First-principles data

- WSTe (P3m1, #156), neutral interstitial Te, 36-atom supercell, referenced to the pure elements: r²SCAN (remark: doubtful: it includes the strain energy of another functional's geometry) defect formation energy 3.14 eV